Simulation summary

amorphous Ge35Te29Se36 by r2SCAN with HSE06's shift (remark: a learned potential made the glass) → refractive index at a wavelength of 1550 nm 3.331
amorphous Sb39Ge28Se33 by r2SCAN with HSE06's shift (remark: a learned potential made the glass) → refractive index at a wavelength of 1550 nm 4.751
amorphous Ge25Sb43Te32 by r2SCAN with HSE06's shift (remark: a learned potential made the glass) → refractive index at a wavelength of 1550 nm 5.680
amorphous As36Ge24Te40 by r2SCAN with HSE06's shift (remark: a learned potential made the glass) → refractive index at a wavelength of 1550 nm 4.202
amorphous Ge30As6Te64 by r2SCAN with HSE06's shift (remark: a learned potential made the glass) → refractive index at a wavelength of 1550 nm 4.324
amorphous Ge49Si8Te29Se14 by r2SCAN with HSE06's shift (remark: a learned potential made the glass) → refractive index at a wavelength of 1550 nm 4.073
amorphous As24Ga8Se68 by r2SCAN with HSE06's shift (remark: a learned potential made the glass) → refractive index at a wavelength of 1550 nm 2.774
amorphous Ge19Si30Te14S37 by r2SCAN with HSE06's shift (remark: a learned potential made the glass) → refractive index at a wavelength of 1550 nm 2.763
amorphous Sb20Te43Se37 by r2SCAN with HSE06's shift (remark: a learned potential made the glass) → refractive index at a wavelength of 1550 nm 4.437